We ran PET-OMat-S (machine-learned potential) on SnC3 (space group P-4m2, #115) and found that its volume of the conventional unit cell (Z = 1) is 41.57 Å³ and its volume per atom is 10.39 Å³. When BAlAsSb (space group R3m) is calculated with GGA-PBEsol, the volume of the conventional unit cell (hexagonal axes, Z = 3) is 247.2 Å³. When ReTiC2 (space group P63/mmc, #194) is calculated with r²SCAN, the volume of the conventional unit cell is 79.52 Å³ and the number of atoms in the cell is 8. We ran DFT-LDA on indium(I) chloride (space group Cmcm, #63) and found that its volume of the conventional unit cell is 209.3 Å³ and its number of formula units Z is 4.